Computed values

Crystal & Symmetry & Method & Energy above hull [meV/atom] & Cohesive energy [eV/atom] & Density [g/cm³] \\
\hline
C$_8$HN$_4$O$_2$Rb & P2$_1$/c, No. 14 & r²SCAN+rVV10 & 286 & 5.80 & 2.14 \\